DFT results

Task: estimate the r²SCAN result for La2RhAgIn (#11).
Answer: quadrupole coupling size (In) 260 MHz and highest NQR line (In) 43.2 MHz

Task: estimate the GGA-PBEsol result for CsRbTeF4Br2 (#119).
Answer: static dielectric constant 7.2

Task: estimate the r2SCAN+rVV10 result for Y3In3UTe8 (#166).
Answer: volume 35.0 Å³/atom

Q: What does r2SCAN+U give for BaV2O5 (#59)?
A: The electron mass (along a) is 1.1 m_e and the electron mass (along c) is 14 m_e.

Task: estimate the r2SCAN+U result for YbFe2O4 (#12).
Answer: plasma frequency 1.49 eV, rms Fermi velocity 1.11 ×10⁵ m/s, resistivity times mean free path 40.1 ×10⁻¹⁶ Ω m², lowest plasma frequency 0.19 eV, highest plasma frequency 2.54 eV and resistivity times mean free path along best axis 15.5 ×10⁻¹⁶ Ω m²

Q: What does r2SCAN shifted to the HSE06 gap give for YbBeF4 (#14)?
A: The onset of direct absorption at 1 per μm is 3.50 eV, the calculated onset above band gap is 0.33 eV, the onset of direct absorption at 10 per μm is 5.67 eV, the direct absorption at 589 nm is 0.00 per μm and the efficiency of an ideal solar cell 0.5 μm thick by direct absorption is 1.3 %.

Q: What does r2SCAN + spin-orbit coupling give for Fr2Ni3Se4 (#69)?
A: The r2SCAN gap with the coupling is 0.86 eV.

Task: estimate the HSE result for RhSbS (Pca21).
Answer: calculated band gap 1.52 eV

Task: estimate the r2SCAN+U result for CoRhF6 (#2).
Answer: percent change of axes for 1 percent of volume (a) 0.48, percent change of axes for 1 percent of volume (b) 0.50 and percent change of axes for 1 percent of volume (c) 0.18

Task: estimate the r²SCAN result for Cu4Au2Ga (#65).
Answer: reflectance (450 nm) 58 %, reflectance (550 nm) 65 %, reflectance (633 nm) 75 % and reflectance (650 nm) 76 %

Task: estimate the r²SCAN result for HfZr2Ni2Pd2As4 (#6).
Answer: field gradient Vzz (Hf) 12.2 ×10²¹ V/m², field gradient's asymmetry (Hf) 0.81, quadrupole coupling size (Hf) 992 MHz and highest NQR line (Hf) 198 MHz

Q: What does HSE06 + spin-orbit coupling give for electrons as charge carriers in BiCuZrS4 (#74)?
A: The highest power factor over relaxation time (300 K) is 5.1 ×10¹⁰ W/(m K² s), the highest power factor over relaxation time (600 K) is 14 ×10¹⁰ W/(m K² s) and the highest power factor over relaxation time (900 K) is 23 ×10¹⁰ W/(m K² s).